When Al(111) on GaPO$_{4}$(10-12), coincidence cell 2 is calculated with r2SCAN+rVV10 (remark: this method failed a lab check: work of separation), the ideal work of separation (W$_{sep}$) is 1.68 J m-2. We ran r2SCAN+rVV10 on Ge(110) on hexagonal Si$_{3}$N$_{4}$(10-10) and found that its ideal work of separation (W$_{sep}$) is 2.31 J m-2, its minimum distance across the interface d$_{min}$ is 1.91 Å and its interfacial dipole shift is -0.87 eV. We ran r2SCAN+rVV10 on Co$_{2}$Si(001) on ZrW$_{2}$(111) and found that its ideal work of separation (W$_{sep}$) is 5.74 J m-2, its minimum distance across the interface d$_{min}$ is 2.39 Å and its work function of Co$_{2}$Si minus that of ZrW$_{2}$ is -0.36 eV. When AlInAs$_{2}$(100) [zincblende (110)] on CuGaSe$_{2}$(101) is calculated with r2SCAN+rVV10, the ideal work of separation (W$_{sep}$) is 0.886 J m-2, the minimum distance across the interface d$_{min}$ is 2.29 Å and the interfacial dipole shift is -0.0214 eV. We ran r2SCAN+rVV10 on Pm-3m LuPd(110) on R-3m KPrTe2(10-14) (remark: this method failed a lab check: work of separation) and found that its ideal work of separation (W$_{sep}$) is 1.22 J m-2. We ran r2SCAN+rVV10 on Pt$_{2}$Si(101) on Ba$_{4}$As$_{2}$O(001) (remark: this method failed a lab check: work of separation) and found that its ideal work of separation (W$_{sep}$) is 1.32 J m-2. When BaCl$_{2}$(001) on GdNbO$_{4}$(010) is calculated with r2SCAN+rVV10, the ideal work of separation (W$_{sep}$) is 0.440 J m-2, the minimum distance across the interface d$_{min}$ is 2.70 Å and the interfacial dipole shift is -0.398 eV. When P$_{2}$O$_{5}$(100) on AlSb(110) is calculated with r2SCAN+rVV10, the ideal work of separation (W$_{sep}$) is 0.0630 J m-2, the minimum distance across the interface d$_{min}$ is 2.04 Å and the interfacial dipole shift is -0.485 eV. We ran r2SCAN+rVV10 on TaSi$_{2}$(10-10) on As(0001) and found that its ideal work of separation (W$_{sep}$) is 1.52 J m-2, its minimum distance across the interface d$_{min}$ is 2.42 Å and its work function of TaSi$_{2}$ minus that of As is -0.61 eV. We ran r2SCAN+rVV10 on ZnF$_{2}$(100) on CaMg$_{2}$N$_{2}$(0001) and found that its ideal work of separation (W$_{sep}$) is 1.02 J m-2, its minimum distance across the interface d$_{min}$ is 1.96 Å and its interfacial dipole shift is 2.51 eV. When Ru$_{5}$Si$_{3}$(100) on ZrSiSe(001) is calculated with r2SCAN+rVV10, the ideal work of separation (W$_{sep}$) is 1.59 J m-2, the minimum distance across the interface d$_{min}$ is 2.37 Å and the work function of Ru$_{5}$Si$_{3}$ minus that of ZrSiSe is -0.29 eV. We ran r2SCAN+rVV10 on Al(111) on In$_{4}$Sn$_{3}$O$_{12}$(001) (remark: this method failed a lab check: work of separation) and found that its ideal work of separation (W$_{sep}$) is 2.45 J m-2. When PdCu$_{3}$(100) on HfSi(210) is calculated with r2SCAN+rVV10, the ideal work of separation (W$_{sep}$) is 3.53 J m-2, the minimum distance across the interface d$_{min}$ is 2.41 Å and the work function of PdCu$_{3}$ minus that of HfSi is 0.73 eV. When Fm-3m ZrN(100) on Fm-3m TiN(100) is calculated with r2SCAN+rVV10, the ideal work of separation (W$_{sep}$) is 1.33 J m-2, the minimum distance across the interface d$_{min}$ is 2.28 Å and the work function of ZrN minus that of TiN is -0.602 eV. When RuAl(111) on SnS$_{2}$(0001) is calculated with r2SCAN+rVV10 (remark: this method failed a lab check: work of separation), the ideal work of separation (W$_{sep}$) is 2.27 J m-2. When YPt$_{2}$(100) on LaPd$_{3}$(100) is calculated with r2SCAN+rVV10, the ideal work of separation (W$_{sep}$) is 3.40 J m-2, the minimum distance across the interface d$_{min}$ is 2.60 Å and the work function of YPt$_{2}$ minus that of LaPd$_{3}$ is -1.41 eV. We ran r2SCAN+rVV10 on cubic CsPbBr$_{3}$(100) on MgO(100) and found that its ideal work of separation (W$_{sep}$) is 0.393 J m-2, its minimum distance across the interface d$_{min}$ is 2.96 Å and its interfacial dipole shift is -0.117 eV. We ran r2SCAN+rVV10 on Au(111) on CaWO$_{4}$(101), coincidence cell 2 (remark: this method failed a lab check: work of separation) and found that its ideal work of separation (W$_{sep}$) is 0.576 J m-2. When Ti(10-10) on CdTe(110) is calculated with r2SCAN+rVV10 (remark: this method failed a lab check: work of separation), the ideal work of separation (W$_{sep}$) is 1.98 J m-2. When TiAl(110) on Ru$_{2}$B$_{3}$(10-12) is calculated with r2SCAN+rVV10, the ideal work of separation (W$_{sep}$) is 4.28 J m-2, the minimum distance across the interface d$_{min}$ is 2.08 Å and the work function of TiAl minus that of Ru$_{2}$B$_{3}$ is -0.904 eV. We ran r2SCAN+rVV10 on AgYTe$_{2}$(100) on RbBr(100), coincidence cell 2 and found that its ideal work of separation (W$_{sep}$) is 0.138 J m-2, its minimum distance across the interface d$_{min}$ is 3.81 Å and its interfacial dipole shift is 0.168 eV. When F-43m BN(100) on R-3m NaErS2(10-14) is calculated with r2SCAN+rVV10, the ideal work of separation (W$_{sep}$) is 0.949 J m-2, the minimum distance across the interface d$_{min}$ is 1.93 Å and the interfacial dipole shift is 0.759 eV. We ran r2SCAN+rVV10 on Fm-3m Pt(100) on P-1 HfZrO4(101) [baddeleyite (-101)] (remark: this method failed a lab check: work of separation) and found that its ideal work of separation (W$_{sep}$) is 1.63 J m-2. When GeS(100) on DyNiSb(110) is calculated with r2SCAN+rVV10, the ideal work of separation (W$_{sep}$) is 1.13 J m-2, the minimum distance across the interface d$_{min}$ is 2.28 Å and the interfacial dipole shift is 0.08 eV.